* Y₅CoTe₄ (I4/m, No. 87): r²SCAN+rVV10 gap slope with pressure -62.7 meV/GPa, calculated gap slope with log volume 3.43 eV, calculated least direct gap slope with log volume 2.73 eV, log moment slope with log volume 0.72, hydrostatic bulk modulus 54.8 GPa
* Sn₂ZnO₂Cl₂ (C2/m, No. 12): rev-vdW-DF2 mean electron mass 0.44 m_e
* Ni₉Ge₂Sb (P4/mmm, No. 123): DFT-r2SCAN bulk modulus 205 GPa
* NbMnNi₆ (P4/mmm, No. 123): DFT-r2SCAN mean Bader charge (Nb) 1.28 e, mean Bader charge (Mn) 0.70 e, mean Bader charge (Ni) -0.33 e
* La₃Sn₄Ge₂ (C2/m, No. 12), with the lattice vectors of La₃Al₄Ge₂: MACE-MPA-0 (machine-learned potential) shear modulus (Hill average) 23.12 GPa, Young's modulus (Hill average) 64.27 GPa, Poisson's ratio (Hill average) 0.390, longitudinal speed of sound in a polycrystal 4.027 km/s, transverse speed of sound in a polycrystal 1.712 km/s, elastic Debye temperature 199.1 K
* NaAg₂ (Fd3̄m, No. 227): DFT-r2SCAN energy of formation -0.07 eV/atom
* C7Cl9N (Fdd2): rVV10 volume 19.7 Å³/atom
* monoclinic Y₂WO₆, mobile holes (h⁺): r²SCAN + spin-orbit coupling (remark: The holes are so heavy that they may hop rather than move in bands, which the calculation assumes) Seebeck coefficient at 300 K (doping 1e+18 per cm³) 729 μV/K, Seebeck coefficient at 300 K (doping 1e+19 per cm³) 530 μV/K, Seebeck coefficient at 300 K (doping 1e+20 per cm³) 333 μV/K, Seebeck coefficient at 300 K (doping 1e+21 per cm³) 150 μV/K
* AuSn₂Sb (112̄0) (R3m, No. 160), 6.2 Å thick layer: DFT-PBEsol (remark: doubtful) density of states within about 0.2 eV of the Fermi level 0.407 states/eV per atom
* Cs₃CrCl₇ (P2₁/c, No. 14): DFT-HSE06 calculated band gap 0.81 eV
* C₄H₂F₂N₂O₃ (P2₁2₁2₁, No. 19): r²SCAN+rVV10 hole mass (along c) 7.3 m_e, hole mass (along b) 8.0 m_e, hole mass (along a) 28 m_e
* Sc₂CoRu (P4/mmm, No. 123): DFT-r2SCAN elastic constant (C11) 227 GPa, elastic constant (C12) 62.2 GPa, elastic constant (C13) 65.6 GPa, elastic constant (C33) 227 GPa, elastic constant (C44) 48.7 GPa, elastic constant (C66) 53.0 GPa
* Ca₃(AsO₄)₂ (R3̄m, No. 166): r²SCAN shifted to the HSE06 gap refractive index at 589 nm (across c) 1.79, refractive index at 589 nm (along c) 1.81
* SrCaMgAsP (Cmc2₁, No. 36): r²SCAN+rVV10 spontaneous polarisation 14.3 μC/cm², switching barrier upper bound 62.3 meV/atom, polar well depth upper bound 62.3 meV/atom, ideal switching field upper bound 46.8 MV/cm, non-polar reference's energy above the crystal 62.3 meV/atom
* InGa2N3 (Cmc21): r²SCAN+rVV10 volume 12.5 Å³/atom
* cubic ZnSe(100) on a cubic ZnAl₂O₄(100) substrate, lattice match 2: r²SCAN+rVV10 with HSE06 band edges valence offset (film less substrate) 2.92 eV, conduction offset (film less substrate) -0.776 eV
* TiFeRhIn (F4̄3m, No. 216): DFT-r2SCAN mean Bader charge (Ti) 1.38 e, mean Bader charge (Fe) -0.24 e, mean Bader charge (Rh) -1.29 e, mean Bader charge (In) 0.15 e
* RhPdO₂ (R3̄m, No. 166), uniaxially strained by -1% along [112̄0]: DFT-PBEsol lowest optical phonon at the zone centre (negative if imaginary) 144.6 cm⁻¹
* SrLa₈Ir₄ (C2/m, No. 12): DFT-r2SCAN elastic constant (C44) 18.3 GPa, elastic constant (C55) 6.3 GPa, elastic constant (C66) 13.3 GPa, elastic constant (C15) 2.2 GPa, elastic constant (C25) 6.6 GPa, elastic constant (C35) 2.5 GPa
* Y2PdAl (P4/mmm): DFT-r2SCAN energy of formation -0.66 eV/atom
* LaCu2GaP (I4mm): DFT-r2SCAN quadrupole coupling size (Cu) 8.71 MHz, highest NQR line (Cu) 4.39 MHz, field gradient Vzz (Ga) 5.53 ×10²¹ V/m², field gradient's asymmetry (Ga) 0.00, quadrupole coupling size (Ga) 22.9 MHz, highest NQR line (Ga) 11.4 MHz
* amorphous Al60Si23Ta17 oxide: r²SCAN+rVV10 (remark: a learned potential made the glass) density 4.000 g/cm³, Young's modulus 112.479 GPa, mean coordination of the cations 4.573, mean bond length 1.801 Å, formation energy -3.083 eV/atom
* Ac3TaO7 (Cmcm): DFT-r2SCAN hole mass (along b) 1.1 m_e, hole mass (along a) 3.8 m_e, hole mass (along c) 8.6 m_e
* SrLaIn (Pnma, No. 62): DFT-r2SCAN calculated band gap 0.00 eV
* CsVI₃ (P6₃/mmc, No. 194): r²SCAN+U+rVV10 vibrational free energy (50 K) 14 meV/atom, vibrational free energy (100 K) 4 meV/atom, vibrational free energy (200 K) -31 meV/atom, vibrational free energy (298 K) -79 meV/atom, vibrational free energy (600 K) -268 meV/atom, vibrational free energy (1000 K) -579 meV/atom
* YTaSb (P4/nmm, No. 129): DFT-r2SCAN volume 23.2 Å³/atom
* BeZn3Te4 (I-42m): DFT-PBEsol (remark: without LO-TO splitting) top optical phonon 444 cm-1
* PdP2O6 (Pmna), +3% uniaxial strain along [100]: DFT-HSE06 lowest optical phonon at the zone centre (negative if imaginary) 49.49 cm⁻¹
* Ba₂ZrGeO₆ (Fm3̄m, No. 225), free carriers (electrons): r²SCAN + spin-orbit coupling Seebeck coefficient at 600 K (doping 1e+18 per cm³) -651 μV/K, Seebeck coefficient at 600 K (doping 1e+19 per cm³) -454 μV/K, Seebeck coefficient at 600 K (doping 1e+20 per cm³) -269 μV/K, Seebeck coefficient at 600 K (doping 1e+21 per cm³) -127 μV/K
* Sc₆IrAs₂ (P6̄2m, No. 189): DFT-r2SCAN wavelength (dip in reflectance) 500 nm, reflectance (dip in reflectance) 32 %
* Cr₂Rh₈Zn (C2/m, No. 12): DFT-r2SCAN plasma frequency 2.85 eV, rms Fermi velocity 2.15 ×10⁵ m/s, resistivity times mean free path 14.1 ×10⁻¹⁶ Ω m², lowest plasma frequency 2.53 eV, highest plasma frequency 3.02 eV, resistivity times mean free path along best axis 12.1 ×10⁻¹⁶ Ω m²
* LiSrPuSe₃ (P2₁/m, No. 11): r²SCAN+rVV10 electron mass (along b) 5.2 m_e, electron mass (along a) 25 m_e